Computed values

- CaAgBiTe3 in R3m: DFT-HSE06 calculated smallest direct band-gap energy Eg,dir 1.04 eV
- Ca8As5Br in I-4: DFT-HSE06 calculated smallest direct band-gap energy Eg,dir 2.12 eV, bandgap calculated with spin–orbit coupling (SOC) 2.05 eV